K2S3 in Cmc21 (at 300 K) was studied in r2SCAN+rVV10, where its 3rd-order/2nd-order force ratio in percent for thermal displacements with classical statistics equals 25, its percentage share of four-phonon interactions in the scattering of heat-conducting phonons equals 12 and its percentage contribution of tunneling to thermal conductivity equals 15.